First-principles data

| formula | symmetry | method | result |
|---|---|---|---|
| W2Mo2Ge3Si5 | Pm, no. 6 | optB88-vdW | cell volume V 175.4 Å³; number of formula units Z 1; volume per atom 14.62 Å³ |
| Be2Mg2OTe3 | P-4m2, no. 115 | HSE | cell volume V (Z = 1) 175.8 Å³ |